Calculated properties

r²SCAN run on Mo₃Se₃Sn [#176] finished: magnetic moment = 0.0 Bohr magnetons per atom
r²SCAN run on F₄Hg₂Sn [#139] finished: magnetic moment = 0.0 Bohr magnetons per atom